Computed values

crystal & symmetry & theory & result \\
\hline
Ni$_5$PdTe$_8$ & No. 216 & DFT-HSE06 & computed band gap 0.00 eV \\
InCsTe$_2$ & No. 122 & DFT-r2SCAN & bulk modulus 16 GPa \\